DFT results

Compound & Space group & Case & Functional & Remark & Result \\
\hline
Pt$_{5}$Ta & C2/m, No. 12 & +3% biaxial strain in the (001) plane, other dimensions held & r2SCAN meta-GGA & - & lowest optical phonon at the zone centre (negative if imaginary) 78.74 cm⁻¹ \\
Nb$_{3}$Os/Si(110) interface & - & - & r2SCAN with HSE06 band edges & this method failed its lab check & electron barrier 0.39 eV; hole barrier 0.73 eV \\